Computed values

Within DFT (PBEsol), tetragonal CrSO6 (P4/mmm) (remark: another spin order may be lower) is found to have a net moment per formula unit of 1.30 μB.

trigonal Cs4Au4Hg (P-3m1) was studied in DFT (PBE), where its net moment per formula unit equals 0.00 μB.

Within DFT-LDA, rhombohedral CuMn2SnO6 (R3) (remark: another spin order may be lower) is found to have a net moment per formula unit of 7.0 μB.

Within r2SCAN+rVV10, orthorhombic Hg4TeSe3 (Pmn21) is found to have a net moment per formula unit of 0.00 μB.